Task: estimate the r²SCAN result for HfTi2NbGe (space group No. 139).
Answer: unit cell volume 356.4 Å³, number of formula units Z 4 and volume per atom 17.82 Å³

Task: estimate the r²SCAN result for CoGeS3 (space group No. 9).
Answer: unit cell volume (20 atoms) 424.0 Å³

Task: estimate the PBEsol result for Na3LiF4 (space group No. 221).
Answer: volume of the unit cell 92.10 Å³ and number of atoms in the cell 8

Q: What does r²SCAN give for Sc2O2S (space group No. 194)?
A: The volume of the conventional unit cell (Z = 2) is 135.6 Å³.

Q: What does r²SCAN give for CaSn3SeS3 (space group No. 123)?
A: The conventional cell volume is 199.7 Å³, the number of formula units Z is 1 and the volume per atom is 24.97 Å³.

Task: estimate the r²SCAN result for wakefieldite (YVO4).
Answer: unit cell volume 320.1 Å³, number of atoms in the cell 24 and volume per atom 13.34 Å³

Task: estimate the BEEF-vdW result for YNiCuZn (space group R3m).
Answer: unit cell volume (hexagonal axes) 208.9 Å³ and number of atoms in the cell 12

Q: What does MACE-MPA-0 (machine-learned potential) give for Ti2PtAu (space group No. 65)?
A: The unit cell volume (Z = 2) is 129.7 Å³.